When Hf2ReAl (Fm-3m) is calculated with DFT (r2SCAN), the magnetic moment is 0.00 μB/formula unit.
We ran DFT-PBEsol on Pt$_2$NiCo (P4/mmm) and found that its magnetic moment per formula unit is 3.43 μB.
We ran DFT-PBE on RuBiO$_3$ (R3m) (remark: another spin order may be lower) and found that its magnetic moment is 0.92 μB per formula unit.
When SnRhZr (P-62c) is calculated with DFT (r2SCAN), the magnetic moment is 0.00 μB/formula unit.
When MoMn$_3$O$_6$ (R-3) is calculated with optB88-vdW+U, the magnetic moment is 15.0 μB/formula unit.
We ran rev-vdW-DF2 on PdNa$_2$Rb$_4$Ge$_2$S$_8$ (P-1) and found that its total magnetic moment is 0.00 μB/formula unit.
We ran optB86b-vdW on SiSe (Cmc2$_1$) and found that its total spin moment is 0.00 μB/formula unit.
When PtNi$_4$Np (F-43m) is calculated with DFT (r2SCAN) (remark: the magnetic order is undecided), the net magnetic moment is 1.36 μB per formula unit.
We ran r2SCAN+U on Sc$_6$FeCu$_5$O$_{13}$ (P3m1) and found that its total magnetic moment is 0.00 μB/formula unit.
We ran PBE+U on Ga$_{15}$YEu$_4$ (R-3m) and found that its magnetic moment is 0.00 μB/formula unit.
When Cu2CoAl (P3m1) is calculated with DFT-PBEsol (remark: doubtful; another spin order may be lower), the net moment is 1.02 μB/formula unit.
We ran hybrid DFT (HSE06) on Ni$_2$PtFe (P4/mmm) and found that its magnetic moment is 5.65 μB per formula unit.
When GaKO$_2$ (I-42d) is calculated with DFT (r2SCAN), the net moment is 0.00 μB/formula unit.
We ran hybrid DFT (HSE06) on Ti3VPd8 (C2/m) (remark: another spin order may be lower) and found that its magnetic moment per formula unit is 1.71 μB.
We ran PBE+rVV10L on NbCrP (Pnma) and found that its magnetic moment per formula unit is 1.43 μB.
We ran DFT (r2SCAN) on TiGeRuO$_6$ (P2$_1$/c) and found that its total spin moment per formula unit is 0.00 μB.
When Hf4Rh4Hg3 (I4mm) is calculated with r2SCAN+rVV10, the total spin moment is 0.47 μB per formula unit.
We ran r2SCAN+rVV10 on MgYTe$_2$ (Amm2) and found that its magnetic moment is 0.00 μB per formula unit.
We ran revPBE0 on MnCN$_2$ (R-3m) and found that its total magnetic moment is 0.00 μB/formula unit.
When CoIr3 (Pmmn) is calculated with DFT (r2SCAN), the total magnetic moment per formula unit is 2.90 μB.
We ran HISS on Pu$_4$As$_3$P (Pm-3m) (remark: doubtful: the cells may be in different spin or electronic states, so their differences needn't come from the stated change; another spin order may be lower) and found that its net moment per formula unit is 19.92 μB.
When PaRbO$_3$ (Pm-3m) is calculated with DFT (r2SCAN), the magnetic moment per formula unit is 0.00 μB.
We ran hybrid DFT (HSE06) on Sn$_3$V$_2$Te$_{10}$ (C2/m) (remark: another spin order may be lower) and found that its total magnetic moment is 2.71 μB/formula unit.
We ran LAK on Gd2ZnAs2O (R-3m) and found that its total spin moment is 0.00 μB/formula unit.
We ran DFT (r2SCAN) on Gd2Mo3O12 (C2/c) (remark: the magnetic order is undecided) and found that its total magnetic moment per formula unit is 14.00 μB.
We ran DFT (r2SCAN) on GaCu$_2$Y$_3$ (Cmcm) (remark: the magnetic order is undecided) and found that its total magnetic moment is 0.52 μB/formula unit.
When W$_2$TiC$_3$ (R-3m) is calculated with DFT (r2SCAN), the total spin moment is 0.00 μB per formula unit.
When VFe (P4/nmm) is calculated with DFT (LDA) (remark: other calculations of this phase find no net moment), the total spin moment per formula unit is 1.41 μB.
When SnMnSrBaO$_6$ (P3m1) is calculated with hybrid DFT (HSE06) (remark: another spin order may be lower), the net magnetic moment is 3.0 μB/formula unit.
We ran DFT (r2SCAN) on Cs$_4$TeS (P4/mmm) and found that its net magnetic moment per f.u. is 0.00 μ_B.
We ran r2SCAN+U on V$_7$Ga$_8$YO$_{24}$ (P-3m1) (remark: the magnetic order is undecided) and found that its magnetic moment per formula unit is 14.0 μB.
We ran DFT (r2SCAN) on B1 CrN and found that its magnetic moment is 0.00 μB per formula unit.